Computed values

r2SCAN predicts that tetragonal As3 Ba2 Cu1 Pt4 in P-4m2, no. 115 has an interband ε2 (0.5 eV) of 34, an interband ε2 (0.75 eV) of 20, an interband ε2 (1 eV) of 16, an interband ε2 (1.25 eV) of 13, an interband ε2 (1.5 eV) of 14 and an interband ε2 (2 eV) of 13.